| crystal | space group | theory | result |
|---|---|---|---|
| CsAuI$_{2}$ | C2/m, #12 | r2SCAN+rVV10 | electron density of states mass 0.85 m_e; effective density of conduction states at 300 K 2e+19 per cm³; distance to the next conduction band 1.17 eV; hole mass 1.6 m_e; hole density of states mass 3.7 m_e; effective density of valence states at 300 K 1.8e+20 per cm³ |
| C$_{5}$H$_{16}$CrN$_{2}$O$_{4}$ | P$\bar{1}$, #2 | r2SCAN+rVV10 | electron density of states mass 15 m_e; effective density of conduction states at 300 K 1.4e+21 per cm³; distance to the next conduction band 0.00 eV; hole mass 20 m_e; hole density of states mass 17 m_e; effective density of valence states at 300 K 1.7e+21 per cm³ |
| LiBa2CuAs2 | P-6m2 | r2SCAN+rVV10 | electron density of states mass 1.7 m_e; effective density of conduction states at 300 K 5.3e+19 per cm³; distance to the next conduction band 0.00 eV; hole mass 0.33 m_e; hole density of states mass 0.61 m_e; effective density of valence states at 300 K 1.2e+19 per cm³ |
| Ca3Co(SeO3)4 | I41/a | r2SCAN+U | electron density of states mass 8.9 m_e; effective density of conduction states at 300 K 6.7e+20 per cm³; distance to the next conduction band of its spin 0.00 eV; distance to the conduction bottom of the other spin 0.53 eV; hole mass 9.0 m_e; hole density of states mass 6.7 m_e |
| C$_{9}$H$_{9}$ClO | Fdd2, #43 | r2SCAN+rVV10 | electron density of states mass 6.0 m_e; effective density of conduction states at 300 K 3.7e+20 per cm³; distance to the next conduction band 0.00 eV; hole mass 5.0 m_e; hole density of states mass 5.7 m_e; effective density of valence states at 300 K 3.4e+20 per cm³ |
| Eu$_{2}$(C$_{2}$O$_{4}$)(HPO$_{3}$)$_{2}$·4H$_{2}$O | P$\bar{1}$, #2 | r²SCAN | electron density of states mass 9.7 m_e; effective density of conduction states at 300 K 7.6e+20 per cm³; distance to the next conduction band of its spin 0.00 eV; distance to the conduction bottom of the other spin 3.60 eV; hole mass 7.8 m_e; hole density of states mass 5.8 m_e |
| AgPd2F5 | C2/m | r²SCAN | electron density of states mass 13 m_e; effective density of conduction states at 300 K 1.2e+21 per cm³; distance to the next conduction band of its spin 0.07 eV; hole mass 1.3 m_e; hole density of states mass 6.0 m_e; effective density of valence states at 300 K 3.7e+20 per cm³ |
| C10H13NO3 | P-1 | r2SCAN+rVV10 | electron density of states mass 10 m_e; effective density of conduction states at 300 K 8.1e+20 per cm³; distance to the next conduction band 0.07 eV; hole mass 7.6 m_e; hole density of states mass 6.0 m_e; effective density of valence states at 300 K 3.7e+20 per cm³ |
| TlNbO(P2O7) | P21/c | r²SCAN | electron density of states mass 10 m_e; effective density of conduction states at 300 K 8e+20 per cm³; distance to the next conduction band 0.00 eV; hole mass 5.8 m_e; hole density of states mass 7.7 m_e; effective density of valence states at 300 K 5.4e+20 per cm³ |
| Sr$_{3}$CaSb$_{2}$S | Immm, #71 | r2SCAN+rVV10 | electron density of states mass 0.37 m_e; effective density of conduction states at 300 K 5.7e+18 per cm³; distance to the next conduction band 0.21 eV; hole mass 0.56 m_e; hole density of states mass 0.85 m_e; effective density of valence states at 300 K 2e+19 per cm³ |
| Li$_{8}$CuN$_{3}$ | C2/m, #12 | r²SCAN | electron density of states mass 0.67 m_e; effective density of conduction states at 300 K 1.4e+19 per cm³; distance to the next conduction band 1.22 eV; hole mass 2.0 m_e; hole density of states mass 2.2 m_e; effective density of valence states at 300 K 7.9e+19 per cm³ |
| YZrIrO$_{6}$ | P$\bar{3}$1c, #163 | r²SCAN | electron density of states mass 12 m_e; effective density of conduction states at 300 K 1.1e+21 per cm³; distance to the next conduction band of its spin 0.07 eV; hole mass 6.3 m_e; hole density of states mass 9.4 m_e; effective density of valence states at 300 K 7.3e+20 per cm³ |
| Ag2Mn3V3O12 | C2/c | r2SCAN+U | electron density of states mass 5.6 m_e; effective density of conduction states at 300 K 3.3e+20 per cm³; distance to the next conduction band of its spin 0.04 eV; distance to the conduction bottom of the other spin 1.52 eV; hole mass 6.1 m_e; hole density of states mass 5.0 m_e |
| Na3PaF7 | Cm | r²SCAN | electron density of states mass 35 m_e; effective density of conduction states at 300 K 5.1e+21 per cm³; distance to the next conduction band of its spin 0.00 eV; distance to the conduction bottom of the other spin 0.13 eV; hole density of states mass 24 m_e; effective density of valence states at 300 K 3e+21 per cm³ |
| TlZnAlF$_{6}$ | Imma, #74 | r²SCAN | electron density of states mass 2.7 m_e; effective density of conduction states at 300 K 1.1e+20 per cm³; distance to the next conduction band 0.48 eV; hole mass 3.7 m_e; hole density of states mass 4.4 m_e; effective density of valence states at 300 K 2.4e+20 per cm³ |
| Fr3Ca2H7 | I4/mmm | r²SCAN | electron density of states mass 1.9 m_e; effective density of conduction states at 300 K 6.7e+19 per cm³; distance to the next conduction band 0.45 eV; hole mass 1.2 m_e; hole density of states mass 2.8 m_e; effective density of valence states at 300 K 1.2e+20 per cm³ |
| LuWO$_{4}$Cl | C2/m, #12 | r²SCAN | electron density of states mass 1.4 m_e; effective density of conduction states at 300 K 4.3e+19 per cm³; distance to the next conduction band 0.42 eV; hole mass 1.7 m_e; hole density of states mass 9.1 m_e; effective density of valence states at 300 K 6.9e+20 per cm³ |
| Re$_{4}$Xe$_{3}$O$_{10}$F$_{14}$ | P$\bar{1}$, #2 | r2SCAN+rVV10 | electron density of states mass 9.6 m_e; effective density of conduction states at 300 K 7.4e+20 per cm³; distance to the next conduction band 0.34 eV; hole mass 14 m_e; hole density of states mass 15 m_e; effective density of valence states at 300 K 1.4e+21 per cm³ |
| Gd3CuO6 | P-1 | r²SCAN | electron density of states mass 3.1 m_e; effective density of conduction states at 300 K 1.4e+20 per cm³; distance to the next conduction band of its spin 0.23 eV; hole mass 2.2 m_e; hole density of states mass 4.2 m_e; effective density of valence states at 300 K 2.2e+20 per cm³ |
| Na$_{2}$FeSnS$_{4}$ | I$\bar{4}$, #82 | r2SCAN+rVV10 | electron density of states mass 5.1 m_e; effective density of conduction states at 300 K 2.9e+20 per cm³; distance to the next conduction band of its spin 0.12 eV; distance to the conduction bottom of the other spin 0.30 eV; hole mass 2.2 m_e; hole density of states mass 4.0 m_e |
| MgVBO4 | Cmcm | r2SCAN+U | electron density of states mass 7.5 m_e; effective density of conduction states at 300 K 5.1e+20 per cm³; distance to the next conduction band of its spin 0.00 eV; hole mass 8.4 m_e; hole density of states mass 13 m_e; effective density of valence states at 300 K 1.1e+21 per cm³ |
| Sm(OH)$_{2}$Br | P2$_{1}$/m, #11 | r2SCAN+rVV10 | electron density of states mass 0.94 m_e; effective density of conduction states at 300 K 2.3e+19 per cm³; distance to the next conduction band 0.79 eV; hole mass 1.5 m_e; hole density of states mass 2.2 m_e; effective density of valence states at 300 K 8.5e+19 per cm³ |
| RbTlTeSe$_{4}$ | Cm, #8 | r2SCAN+rVV10 | electron density of states mass 0.72 m_e; effective density of conduction states at 300 K 1.5e+19 per cm³; distance to the next conduction band 0.62 eV; hole mass 0.79 m_e; hole density of states mass 2.0 m_e; effective density of valence states at 300 K 6.8e+19 per cm³ |
| GeO$_{2}$ | I$\bar{4}$2d, #122 | r²SCAN | electron density of states mass 0.49 m_e; effective density of conduction states at 300 K 8.6e+18 per cm³; distance to the next conduction band 4.42 eV; hole mass 5.3 m_e; hole density of states mass 14 m_e; effective density of valence states at 300 K 1.3e+21 per cm³ |
| SO$_{2}$Cl$_{2}$ | Fdd2, #43 | r2SCAN+rVV10 | electron density of states mass 2.3 m_e; effective density of conduction states at 300 K 8.6e+19 per cm³; distance to the next conduction band 0.45 eV; hole mass 9.6 m_e; hole density of states mass 15 m_e; effective density of valence states at 300 K 1.5e+21 per cm³ |
| CsZnNpS$_{3}$ | Cmcm, #63 | r2SCAN+rVV10 | electron density of states mass 0.49 m_e; effective density of conduction states at 300 K 8.6e+18 per cm³; distance to the next conduction band of its spin 0.23 eV; distance to the conduction bottom of the other spin 0.25 eV; hole mass 1.0 m_e; hole density of states mass 3.1 m_e |
| C14H12O2 | P-1 | r2SCAN+rVV10 | electron density of states mass 6.8 m_e; effective density of conduction states at 300 K 4.4e+20 per cm³; distance to the next conduction band 0.00 eV; hole mass 11 m_e; hole density of states mass 9.7 m_e; effective density of valence states at 300 K 7.5e+20 per cm³ |
| BaGa$_{2}$GeS$_{6}$ | C2/c, #15 | r2SCAN+rVV10 | electron density of states mass 0.97 m_e; effective density of conduction states at 300 K 2.4e+19 per cm³; distance to the next conduction band 0.28 eV; hole mass 1.2 m_e; hole density of states mass 1.4 m_e; effective density of valence states at 300 K 3.9e+19 per cm³ |
| Cs2BaMnBr6 | Fm-3m | r2SCAN+U+rVV10 | electron density of states mass 5.6 m_e; effective density of conduction states at 300 K 3.3e+20 per cm³; distance to the next conduction band of its spin 0.00 eV; hole mass 18 m_e; hole density of states mass 15 m_e; effective density of valence states at 300 K 1.4e+21 per cm³ |
| C$_{24}$H$_{32}$N$_{6}$NiO$_{12}$ | P$\bar{1}$, #2 | r2SCAN+rVV10 | electron density of states mass 8.4 m_e; effective density of conduction states at 300 K 6.1e+20 per cm³; distance to the next conduction band of its spin 0.17 eV; distance to the conduction bottom of the other spin 0.00 eV; hole mass 7.0 m_e; hole density of states mass 4.6 m_e |
| CaGaSnH | P3m1, #156 | r²SCAN | electron density of states mass 0.69 m_e; effective density of conduction states at 300 K 1.4e+19 per cm³; distance to the next conduction band 0.64 eV; hole mass 0.16 m_e; hole density of states mass 0.32 m_e; effective density of valence states at 300 K 4.5e+18 per cm³ |
| Eu$_{2}$Mg(BO$_{3}$)$_{2}$ | C2/m, #12 | r²SCAN | electron density of states mass 0.64 m_e; effective density of conduction states at 300 K 1.3e+19 per cm³; distance to the next conduction band of its spin 0.67 eV; distance to the conduction bottom of the other spin 0.68 eV; hole mass 11 m_e; hole density of states mass 12 m_e |